DFT results

Within DFT-r2SCAN, YBO2Te [No. 36] (at 300 K) is found to have a heat capacity at constant volume (Cv) of 1.38 MJ/(m³ K).

KEuIrH6 (potassium europium iridium hydride) [No. 216] (at 300 K) was studied in DFT-r2SCAN, where its heat capacity at constant volume (Cv) equals 1.63 MJ/(m³ K).

Within DFT-r2SCAN, huntite CaMg3(CO3)4 (at 600 K) is found to have a heat capacity at constant volume (Cv) of 3.34 MJ/(m³ K).

Tl2B12H12 (thallium dodecahydro-closo-dodecaborate) [No. 202] (at 300 K) was studied in DFT-r2SCAN, where its heat capacity at constant volume (Cv) equals 1.36 MJ/(m³ K) and its mode-heat-capacity-weighted average anharmonic linewidth as a percentage of frequency equals 4.7.